Formula  Symmetry  System  Theory  Remark  Highest-frequency Γ mode without LO–TO splitting [cm-1]
Ag4HfSe4  I-42m  -  r2SCAN+rVV10  has imaginary modes; without LO-TO splitting  242
cubic MnBa2TeO6  Fm-3m  +1.5% biaxial strain parallel to (001)  PBEsol  not the ground state; without LO-TO splitting  550